First-principles data

DFT (r2SCAN) run on Ni-Pt-Zn compound Ni2Pt8Zn (#12) finished: DOS at the Fermi level = 0.83 per eV per atom
r2SCAN+rVV10 run on Sr3Zn2As4 (C2/m) finished: average Bader volume of Sr = 19.2 Å^3, average Bader volume of Zn = 15.9 Å^3, average Bader volume of As = 32.9 Å^3